{"formula": "Ti6Pt7Al16", "sg": "Fm-3m", "case": "(100) surface, ending in half a plane of Pt over Ti", "xc": "r²SCAN", "isotropic surface stress f (tensile positive) [N/m]": 1.7}
{"formula": "(110)-oriented antiperovskite SnFe3C surface", "case": "outermost layer half a plane of Fe, subsurface FeSnC", "xc": "r²SCAN", "isotropic surface stress f (tensile positive) [N/m]": 0.7}